Simulation summary

Compound, Symmetry, Case, expt., Functional, Theoretical energy band gap [eV]
trigonal Pt₂Si₃, P3̄m1, lattice parameters set to Pt₂Al₃ values, -, DFT (r2SCAN), 0.0
CuAl₈, -, "(100)-cut slab, thickness ≈ 8 Å, indexed as {110} in the underlying cubic cell", -, hybrid DFT (HSE06), 0.0
beta-BeO, -, "(001) in-plane biaxial strain of +2.4%, no out-of-plane cell relaxation", unstrained BeO (P63mc): band gap = 10.6 eV, DD-PBE0, 10.2
tetragonal Sr₅AgZn₄(1 1 0), P4/mmm, 5.4 Å thick film, -, DFT (PBEsol), 0.0
triclinic AlInGa₂S₄Se₂, P1, under uniaxial strain of +0.8% in the [010] direction, -, hybrid DFT (HSE06), 1.7
orthorhombic YAgF₄, Cmmm, -, -, hybrid DFT (HSE06), 4.3
CsTa(AsO4)2, C2/m, -, -, hybrid DFT (HSE06), 4.9
rhombohedral Zr₃N, R3̄c, -, -, DFT (r2SCAN), 0.0
rhombohedral PbSnS₂, R3m, -, PbSnS2 (Pnma): optical gap = 1.05 eV, revPBE0, 1.8
tetragonal Sr₄Sb₂Se, I4̄2d, -, -, hybrid DFT (HSE06), 1.8
Zr5Ge3, P63/mcm, -, "band gap = 0 eV (metallic, no gap)", r2SCAN+rVV10, 0.0
Rb2EuBr4, Pbam, -, -, hybrid DFT (HSE06), 3.1